{"formula": "AgAl3As2Te2", "sg": "P-4m2", "xc": "ensemble Monte Carlo (on r2SCAN's valleys corrected by HSE06)", "v_drift (electrons, F = 100 kV/cm) [10⁷ cm/s]": 1.16}